Holes in Sb4Te3 in R-3m was studied in HSE06 with spin–orbit coupling, where its Seebeck coefficient at 300 K and a carrier concentration of 1e+18 cm⁻³ equals 214 uV/K, its Seebeck coefficient at 300 K and a carrier concentration of 1e+19 cm⁻³ equals 169 uV/K, its Seebeck coefficient at 300 K and a carrier concentration of 1e+20 cm⁻³ equals 61 uV/K and its Seebeck coefficient at 300 K and a carrier concentration of 1e+21 cm⁻³ equals 6 uV/K. orthorhombic K7NbP4 in Pmn2_1, orthorhombic was studied in r²SCAN+rVV10 shifted to the HSE06 gap, where its static refractive index n(0) equals 2.42, its high-frequency dielectric constant ε∞ equals 5.88, its real refractive index (589 nm) equals 3.15, its optical anisotropy Δn in the long-wavelength limit equals 0.042, its birefringence Δn at 589 nm equals 0.097 and its direct absorption onset at α = 1 μm⁻¹ equals 2.16 eV.